| Formula | Space group | System | Functional | Remark | Result | measured |
|---|---|---|---|---|---|---|
| D03 Fe3Ni | - | - | r2SCAN, from the Fermi surface | - | mean plasma frequency 6.73 eV | - |
| murdochite-type Ni6MnO8 | Fm-3m | start: r²SCAN | G₀W₀@r2SCAN | - | E_g (G0W0/r2SCAN) 2.80 eV; smallest same-spin direct gap from G0W0 on top of r²SCAN 2.87 eV; CBM spin splitting (G0W0, r²SCAN starting point) 0.47 eV; spin splitting ΔE_VBM (G₀W₀/r²SCAN) 0.04 eV | - |
| CaRhIrAs2 | I-4m2 | - | r²SCAN | - | calculated E_gap 0.00 eV | - |
| Sc6GeTe3S2 | C2/m | - | r²SCAN | - | absolute value of the nuclear quadrupole coupling constant of sulfur 1.12 MHz; highest pure quadrupole resonance frequency of sulfur 0.564 MHz | - |
| Ti3Sn7O20 | Cmmm | - | r²SCAN | - | r2SCAN electronic dielectric constant 4.79 | - |
| TlAlSe2 | I4/mcm | - | r2SCAN + SOC | The undoped crystal's own electrons and holes change the coefficient by 10 μV/K or more up to 10¹⁸ per cm³ at 600 K and up to 10¹⁹ at 900 K, and the second set's often at heavier doping and lower temperature too. Those values hang on the gap, and on giving electrons and holes the same relaxation time. r2SCAN usually makes a gap too narrow. HSE06 gives these bands a gap of 0.79 eV | intrinsic S at T = 600 K (DOS scattering model) -499 μV K⁻¹; intrinsic S at T = 900 K (DOS scattering model) -347 μV K⁻¹ | - |
| Y3Ga5O12 | Ia-3d | - | r²SCAN | - | B/G 1.95; longitudinal elastic wave velocity (v_l) 7.14 km s⁻¹; shear wave velocity 3.94 km s⁻¹; Debye sound velocity v_D 4.39 km s⁻¹; θ_D 578 K; minimal lattice thermal conductivity (k_min) 1.6 W/m·K | Debye temperature = 585 K (garnet, from elastic constants) |
| TiB | Pnma | - | rev-vdW-DF2 | - | formation energy -0.85 eV/atom | formation enthalpy = -38.3 kcal/mol (298 K, high-temperature equilibrium) |
| Sr3ScBi3 | C2/m | - | r2SCAN+rVV10 | - | ΔE_hull 66 meV atom⁻¹; energy of cohesion 3.50 eV/atom; crystal density 5.73 g/cm^3; formation energy per atom including spin-orbit coupling -0.957 eV/atom | - |
| Ca2GaGe3 | Fmmm | - | r²SCAN | - | bare plasma frequency ω_pl 4.81 eV; root-mean-square Fermi velocity 7.60 ×10⁵ m/s; bulk resistivity × electron mean free path 17.3 ×10⁻¹⁶ Ω m²; plasma frequency along the direction where it is lowest 2.77 eV; Drude plasma energy (maximum over directions) 6.66 eV; ρλ product along the best axis 9.78 ×10⁻¹⁶ Ω m² | - |
| Ba2SrNpO6 | P21/c | - | r2SCAN+U | - | shortest Np–O distance 2.07 angstrom; shortest Sr–O distance 2.46 angstrom; shortest Ba–O distance 2.67 angstrom | - |
| GdScO3 | P63/mmc | - | r²SCAN | - | effective mass of electrons 0.96 m0 | - |
| Cu10Si3 | P63/m | - | r²SCAN | - | nearest-neighbour Cu–Cu distance 2.35 angstrom; shortest Cu–Si distance 2.43 angstrom | - |
| amorphous Hf67Al18La15 oxide | - | - | r2SCAN+rVV10 | a learned potential made the glass | 300 K min. thermal conductivity (Cahill-Pohl) 0.90 W/m·K; Cahill–Pohl κ_min(T → ∞) 1.0 W/m·K; compressional wave velocity 4.77 km s⁻¹; shear wave velocity 2.52 km s⁻¹ | - |
| c-BN | - | antisite boron on the nitrogen sublattice, under the most favorable growth conditions for the defect | r2SCAN with HSE06 band edges | - | formation energy at the VBM for charge state +2 3.33 eV; formation energy at the VBM for charge state +1 3.87 eV; formation energy at the VBM for charge state 0 5.47 eV; formation energy at the VBM for charge state -1 8.03 eV; formation energy at the VBM for charge state -2 12.08 eV | - |
| NH4BePO4 | Pna21 | - | r2SCAN shifted to the HSE06 gap | - | long-wavelength index of refraction 1.56; ε_∞ 2.42; index of refraction at 589 nm 1.57; long-wavelength birefringence 0.018; 589 nm birefringence 0.018; Abbe number (ν_d) 91 | - |
| TaNb2Mn | I4/mmm | - | r²SCAN | - | resistivity × MFP, worst axis 13.6 ×10⁻¹⁶ Ω m² | - |
| Zr2V3Al | R-3m | - | r2SCAN+SOC | - | volume per atom 16.9 Å³/atom | - |
| Sc12Ni6Bi | Im-3 | - | r²SCAN | - | ratio of absorption cross-section to particle volume for a small sphere suspended in water at wavelengths of 400 to 700 nm 16 μm²/μm³; ratio of absorption cross-section to particle volume for a small sphere suspended in water at wavelengths of 700 to 1350 nm 5.6 μm²/μm³ | - |
| CaMnTeO6 | P-31c | - | r2SCAN+U and HSE06 | - | ε_∞ 3.98; lattice contribution to the permittivity ε_latt 6.39; n 2.00; birefringence δ 0.365; R (below E_g) 0.111; electronic polarizability α_e 13.3 Å³ per formula unit | - |
| 3R-CuAlO2 | - | antisite copper on the aluminum sublattice | DD-RSH-CAM | further charges may be stable | (0/1-) thermodynamic transition level above the valence band edge 0.53 eV; (0/1-) thermodynamic transition level below the conduction band edge 3.80 eV | - |
| Hf16Ti6IrNbO48 | Cmmm | - | r2SCANh | - | net magnetic moment μ 0.00 μB/atom | - |
| Ca2NF | Fd-3m | Mn on Ca's site, in the growth that favours it most | r2SCAN with HSE06 band edges | - | formation energy at the VBM for charge state +3 -2.37 eV; formation energy at the VBM for charge state +2 -2.36 eV; formation energy at the VBM for charge state -1 2.41 eV; formation energy at the VBM for charge state -2 4.86 eV; formation energy at the VBM for charge state -3 7.79 eV | - |
| BaSb2Se4 | P21/c | europium-for-antimony substitution, crystallographic site 4e at (0.4, 0.03, 0.59), synthesis conditions most favoring the defect | r2SCAN+rVV10 with HSE06 band edges | - | formation energy at the VBM for charge state +1 0.16 eV; formation energy at the VBM for charge state 0 0.04 eV | - |
| CuNiF4 | P21/c | - | r2SCAN+U | - | ΔE_hull 1 meV atom⁻¹; crystal density 4.91 g/cm^3 | - |
| ZrNi9Al2 | P4/mmm | - | r²SCAN | - | Zr local moment -0.04 Bohr magnetons | - |
| CaGa2Ge2As2 | R-3m | - | HSE06 | - | calculated E_gap 0.56 eV | - |
| TaFe2Ru | P4mm | - | r²SCAN | - | absorptive part ε_2 of the interband dielectric function averaged from 800 to 2500 nm 45 | - |
| Nb3Mo2Ru | P4/mmm | - | PET-OMat-S (machine-learned potential) | - | volume per atom 16.7 Å³/atom | - |
| Li2Ba2SbBi | P-6m2 | - | HSE06 | - | volume per atom 32.5 Å³/atom | - |
| NaCd2MoF8 | Cmmm | - | r2SCAN+U | - | formation energy -2.67 eV/atom | - |
| LaY4Mg | P4/mmm | - | r²SCAN | - | spectral width of the indefinite-permittivity range 0.00 eV; absorptive part ε_2 of the interband dielectric function averaged from 800 to 2500 nm 29 | - |